DFT results

According to r²SCAN, tetragonal Al2TeO6 in #136 has a unit cell volume (Z = 2) of 173.2 Å³. According to r²SCAN, tetragonal MnFe3Ge8 in #123 has a volume of the conventional unit cell of 186.8 Å³ and a number of atoms in the cell of 12. According to r²SCAN+rVV10, orthorhombic Pb2LaNbO6 in #25 has a unit cell volume of 170.3 Å³ and a number of formula units Z of 1. According to r²SCAN, LuAl2N3 in Imm2 has a unit cell volume of 146.7 Å³, a number of formula units Z of 2 and a volume per atom of 12.22 Å³. At the PET-MAD-S 1.6 (machine-learned potential) level, tetragonal Cu2ZnSiSe4 (copper zinc silicon selenide) in #121 shows a unit cell volume of 338.4 Å³ and a number of formula units Z of 2. According to r²SCAN, tetragonal Ru2MnGe in #123 has a unit cell volume of 53.32 Å³ and a number of atoms in the cell of 4. According to GFN1-xTB (tight binding), cubic InN (indium nitride) in #216 has a unit cell volume of 139.3 Å³ and a number of atoms in the cell of 8. According to r²SCAN+SOC, IrCu7 in P4/mmm has a unit cell volume (Z = 1) of 94.92 Å³. According to PBEsol, URh2Ge2 in P4/nmm (remark: not the ground state) has a unit cell volume (10 atoms) of 170.6 Å³ and a volume per atom of 17.06 Å³. At the r²SCAN level, tetragonal Hf5TaFe4 in #123 shows a unit-cell volume (10 atoms) of 163.9 Å³. At the r²SCAN+U level, V3OF7 in C2221 shows a volume of the conventional unit cell of 581.7 Å³, a number of formula units Z of 4 and a volume per atom of 13.22 Å³. At the r²SCAN+rVV10 level, monoclinic Ti2AsF in #11 shows a unit cell volume of 697.4 Å³ and a number of atoms in the cell of 48. According to SevenNet-0 (machine-learned potential), monoclinic W2GeSiO8 in #12 has a unit cell volume of 251.8 Å³ and a number of atoms in the cell of 24. According to PET-OMat-S (machine-learned potential), orthorhombic MgScInGa in #47 has a conventional cell volume (Z = 1) of 81.35 Å³ and a volume per atom of 20.34 Å³. At the r²SCAN level, tetragonal Ba3BeN2O in #123 shows a conventional cell volume (Z = 1) of 144.8 Å³. At the PBE level, rhombohedral Ba3Ir2O9 in #166 shows a cell volume (hexagonal axes) of 600.6 Å³ and a number of formula units Z of 3. At the PET-OMAD-S (machine-learned potential) level, orthorhombic InGaPSb in #25 shows a cell volume V of 107.1 Å³ and a number of formula units Z of 1. According to PBE, tetragonal LiSc4Mg5 in #123 has a unit cell volume of 228.0 Å³, a number of atoms in the cell of 10 and a volume per atom of 22.80 Å³. At the r²SCAN level, hexagonal BiTaS2 in #194 shows a unit-cell volume (Z = 2) of 173.9 Å³ and a volume per atom of 21.74 Å³. At the r²SCAN+rVV10 level, orthorhombic CuC4N3 in #46 shows a cell volume V (32 atoms) of 430.1 Å³ and a volume per atom of 13.44 Å³. According to r²SCAN, monoclinic SrCuIn in #12 has a cell volume V (12 atoms) of 312.4 Å³. At the PBEsol level, magnesium metasilicate ilmenite shows a cell volume (hexagonal axes) of 265.2 Å³ and a number of atoms in the cell of 30. At the PBE level, GdRhF6 in R-3 shows a cell volume V (hexagonal axes, Z = 3) of 414.2 Å³ and a volume per atom of 17.26 Å³. According to PBE, tetragonal MgCr2O4 (magnesium chromite) in #141 has a cell volume V (Z = 4) of 295.2 Å³.